DFT results

LiSeO<sub>3</sub>F [C2/m, no. 12] by r2SCAN+D4 => cell volume 324.5 Å³, number of formula units Z 4